compound & space group & method & vibrational entropy (50 K) [J/(mol K)] & vibrational entropy (100 K) [J/(mol K)] & vibrational entropy (200 K) [J/(mol K)] & vibrational entropy (298 K) [J/(mol K)] & vibrational entropy (600 K) [J/(mol K)] & vibrational entropy (1000 K) [J/(mol K)] & measured \\
\hline
ferroelectric Al$_2$BaO$_4$ & - & DFT-r2SCAN & 14.7 & 42.7 & 94.5 & 138.6 & 238.0 & 321.3 & Al2BaO4 (hexagonal, P63): standard entropy 148.5 J/(mol K) (298 K) \\
rhombohedral La$_2$O$_6$SrZr & R3, no. 146 & DFT-r2SCAN & 20 & 68 & 165 & 242 & 400 & 524 & - \\
triclinic CuFNbO$_3$ & P$\bar{1}$, no. 2 & DFT-r2SCAN & 7.8 & 30.0 & 79.8 & 122.4 & 211.8 & 285.0 & - \\
orthorhombic Cd$_2$HgTe$_3$ & Cmc2$_1$, no. 36 & r2SCAN+rVV10 & 75.0 & 148.8 & 242.4 & 300.0 & 403.8 & 480.0 & - \\
CsSb(PO4)2 & P-3 & DFT-r2SCAN & 28 & 73 & 157 & 229 & 391 & 530 & - \\
trigonal SZn & P3m1, no. 156 & DFT-r2SCAN & 6.0 & 18.6 & 41.6 & 58.8 & 91.8 & 116.8 & SZn (phase not stated): standard entropy 59 J/(mol K) (298 K) \\
rhombohedral MgO$_3$Pb & R3c, no. 161 & DFT-r2SCAN & 6.5 & 22.5 & 61.5 & 97.0 & 173.0 & 234.5 & - \\
TmPdSn & P-62m & DFT-r2SCAN & 18.3 & 51.9 & 97.8 & 126.3 & 177.9 & 216.0 & - \\
orthorhombic BaMgO$_2$ & Cmcm, no. 63 & DFT-r2SCAN & 8.8 & 28.4 & 66.0 & 96.4 & 159.2 & 208.4 & - \\
MnV2TeO7 & P-1 & r2SCAN+U & 13 & 51 & 135 & 209 & 371 & 504 & - \\
monoclinic Ag$_2$Cr$_2$NiSe$_6$ & C2/m, no. 12 & DFT-r2SCAN & 64 & 164 & 317 & 418 & 605 & 744 & - \\
C12H8CdN10S2 & Aea2 & r2SCAN+rVV10 & 69 & 172 & 327 & 452 & 772 & 1089 & - \\